Calculated properties

When In on Hf's site next to Y on Hf's site in monoclinic HfO2 in P21/c is calculated with PBE0 (remark: the host may rearrange around In_Hf–Y_Hf(0)), the (0/-2) thermodynamic transition level above the valence band edge is 1.56 eV.

When red lead (Pb<sub>3</sub>O<sub>4</sub>) in Pbam, #55 is calculated with HSE06+SOC, the σ/τ at zero doping and T = 900 K is 5.7e-05 ×10¹⁸ per Ω m s.

We ran r2SCAN on a NbC contact on SiGe(110) and found that its areal energy density of the interface is 0.71 J m⁻².

When PaCeSr<sub>2</sub>As<sub>4</sub> in P2/m, #10 is calculated with HSE06, the calculated band-gap energy is 0.7 eV.

When Gd<sub>2</sub>NCl<sub>3</sub> in Pbcn, #60 (temperature: 300 K) is calculated with r2SCAN, the phonon thermal conductivity along the a axis is 1.2 W/(m K), the κ<sub>L</sub> along b is 1.4 W/(m K) and the LTC along the c-axis is 2.9 W/(m K).

When PuLi<sub>4</sub>O<sub>4</sub> in C2/m, #12 is calculated with r²SCAN+U, the volume per atom is 12 Å³/atom.

When a (210)-oriented surface of CsCl-type RhMg is calculated with r²SCAN+rVV10, the surface energy γ is 2.1 J m⁻².

When Ni<sub>4</sub>TiP<sub>2</sub> in P4<sub>2</sub>/mnm, #136 is calculated with r2SCAN, the volume per atom is 12 Å³/atom.

When Ta5CN4 in R-3m is calculated with SOGGA11, the mean density of states in a window of roughly ±0.2 eV centred on E<sub>F</sub> is 0.352 states/eV per atom.

We ran r2SCAN on ZrNiIn5 in P4/mmm and found that its unscreened plasma frequency is 4.71 eV, its rms Fermi velocity ⟨v_F²⟩^(1/2) is 6.46 ×10⁵ m/s, its ρ<sub>0</sub> × λ is 15.6 ×10⁻¹⁶ Ω m², its lowest Drude plasma frequency is 3.70 eV, its maximum plasma frequency is 5.15 eV and its best-axis ρλ is 13.8 ×10⁻¹⁶ Ω m².

When CuPt<sub>3</sub>Pd<sub>2</sub> in P-3m1, #164 is calculated with r2SCAN, the first-neighbor distance r(Pt–Cu) is 2.63 Å, the Pd–Pd nearest-neighbor distance is 2.74 Å and the Pt–Pt nearest-neighbor distance is 2.74 Å.

When SnPtTe<sub>3</sub>S in P3m1, #156 ([11-20] axis strained by +1%, remaining dimensions unchanged) is calculated with r²SCAN+D3(BJ) (remark: without LO-TO splitting), the highest optical phonon frequency at Γ is 248 1/cm.